DFT results

When tetragonal Al6TaNb (#123) is calculated with MS2 (remark: doubtful: it includes the strain energy of another functional's geometry), the heat of formation is -0.38 eV atom⁻¹. We ran r²SCAN on monoclinic Li2CoMnV2B4O12 (#3) and found that its heat of formation is -2.39 eV atom⁻¹.